Ag7 Ba2 In12 (P-6) | r2SCAN | ΔE_hull 56 meV per atom | cohesive energy of the solid 2.74 eV atom⁻¹ | electronic density of states at the Fermi level N(E_F) 0.36 per eV per atom | unrenormalized Sommerfeld coefficient γ_0 18.1 mJ/(mol K²) | density ρ 7.76 g/cm3
Al3 Ir2 Ni1 Ti3 (P-62m), +1.5% biaxial strain in the (0001) plane | PBEsol+DMFT | electronic specific heat coefficient C_el/T 6.201 mJ/(mol K²)